Simulation summary

With r²SCAN+rVV10, corrected for spin-orbit coupling, we obtain for CdI2-type HfTe2 a formation energy of -0.98 eV per atom.